| crystal | space group | method | remark | magnetic moment per atom [μ_B/atom] |
|---|---|---|---|---|
| SrScSb | I4/mmm, #139 | r2SCAN+rVV10 | - | 0.26 |
| Hf₆IrMo₁₁O₄₈ | Cm, #8 | r2SCAN+rVV10 | the magnetic order is undecided | 0.02 |
| Sc₂ZrCo₂ | C2/c, #15 | DFT (r2SCAN) | - | 0.00 |
| Sr₂CaCu₃O₆ | P4/mmm, #123 | r2SCAN+U | - | 0.00 |